rVV10 run on TiSn2Te6 [P-3m1, No. 164] finished: unit cell volume = 283.5 Å³, number of formula units Z = 1
DFT-LDA run on CoPbBaGe2 [I4mm, No. 107] finished: cell volume = 212.2 Å³, number of formula units Z = 2
r2SCAN+rVV10 run on Be2BiRbCl8 [R-3, No. 148] finished: cell volume (hexagonal axes, 36 atoms) = 884.5 Å³
r2SCAN meta-GGA run on Bi5Ni2Hf2 [R3m, No. 160] finished: unit cell volume (hexagonal axes, Z = 3) = 732.5 Å³
BLYP run on RhRuZr6 [I4/mmm, No. 139] finished: cell volume V = 337.2 Å³, number of atoms in the cell = 16
SevenNet-0 (machine-learned potential) run on Zr6CSb [R-3, No. 148] finished: volume of the conventional unit cell (hexagonal axes) = 507.7 Å³, number of formula units Z = 3
r2SCAN meta-GGA run on RhCaP2O7 [Imma, No. 74] finished: volume of the conventional unit cell = 536.4 Å³, number of atoms in the cell = 44
DFT (PBEsol) run on SrAg2Y [Fm-3m] finished: unit cell volume (16 atoms) = 401.7 Å³
r2SCAN meta-GGA run on CaO6Br2 [C2/c, No. 15] finished: volume of the unit cell = 544.5 Å³, number of atoms in the cell = 36
rVV10 run on ordered Sn0.5Ge0.5Se0.5Te0.5 [Pmn2_1, No. 31] finished: unit cell volume = 234.6 Å³, number of atoms in the cell = 8
PET-OMat-S (machine-learned potential) run on CdAgCuGeS2Se2 [C2, No. 5] finished: cell volume V = 377.7 Å³, number of formula units Z = 2
Stillinger-Weber (force field) run on ordered HgSe0.5S0.5 [P-4m2, No. 115] finished: volume of the unit cell = 106.3 Å³, number of atoms in the cell = 4, volume per atom = 26.58 Å³
r2SCAN meta-GGA run on MgNa2SiTe4 [I-4, No. 82] (remark: doubtful: it relaxed to a cell whose proportions differ from the given one's by over 8%) finished: unit cell volume (16 atoms) = 551.5 Å³, volume per atom = 34.47 Å³
r2SCAN0 run on spinel CdIn2O4 [Fd-3m] finished: cell volume = 761.0 Å³, number of formula units Z = 8
r2SCAN meta-GGA run on AlGa3Pd2Sc2 [Cm, No. 8] finished: conventional cell volume = 269.9 Å³, number of formula units Z = 2
MACE-MPA-0 (machine-learned potential) run on Ga2PAs [R-3m, No. 166] finished: conventional cell volume (hexagonal axes) = 213.7 Å³, number of formula units Z = 3
r2SCAN meta-GGA run on Lu2AlBi3 [P63/mcm] finished: unit cell volume (Z = 2) = 385.8 Å³, volume per atom = 32.15 Å³
DFT (PBEsol) run on KO3I [P2_1/m, No. 11] finished: unit cell volume = 188.8 Å³, number of atoms in the cell = 10
MACE-MPA-0 (machine-learned potential) run on Al3YP2N2 [Cm, No. 8] finished: conventional cell volume (16 atoms) = 269.2 Å³
rev-vdW-DF2 run on Ga2Sn2Te5 [P-3m1, No. 164] finished: unit-cell volume = 263.5 Å³, number of atoms in the cell = 9
r2SCAN meta-GGA run on Cu3Ag3Co2 [C2/m, No. 12] finished: cell volume V = 219.3 Å³, number of formula units Z = 2
DFT (PBEsol) run on AlW6Ta [P4/mmm, No. 123] finished: unit cell volume (8 atoms) = 126.4 Å³
r2SCAN+U run on TaNiLaSrO6 [Cm, No. 8] finished: unit cell volume (Z = 10) = 1261 Å³
r2SCAN meta-GGA run on Al5NiCu4 [P4/mmm, No. 123] finished: unit cell volume = 126.4 Å³, number of atoms in the cell = 10
r2SCAN meta-GGA run on Y3Ga4N7 [C2/m] finished: volume of the conventional unit cell (Z = 2) = 338.0 Å³
PET-OMat-S (machine-learned potential) run on Ir4FeTa3 [Cmmm, No. 65] finished: cell volume V = 247.0 Å³, number of atoms in the cell = 16
r2SCAN meta-GGA run on Cd2PCl [I-42d, No. 122] finished: unit-cell volume = 445.9 Å³, number of formula units Z = 4
r2SCAN meta-GGA run on CaSrSi [P4/nmm, No. 129] finished: conventional cell volume (6 atoms) = 201.8 Å³
r2SCAN+rVV10 run on YK2SbSe4 [P2/m, No. 10] finished: volume of the conventional unit cell (8 atoms) = 229.7 Å³, volume per atom = 28.71 Å³
r2SCAN meta-GGA run on Al5Ni [P-3m1, No. 164] finished: conventional cell volume (6 atoms) = 88.17 Å³, volume per atom = 14.69 Å³
PET-OMAD-S (machine-learned potential) run on Cd4S3O [Cm, No. 8] finished: volume of the unit cell = 356.7 Å³, number of atoms in the cell = 16, volume per atom = 22.29 Å³
HSE03+SOC run on Al2MoW5 [P-4m2, No. 115] finished: cell volume V = 122.0 Å³, number of formula units Z = 1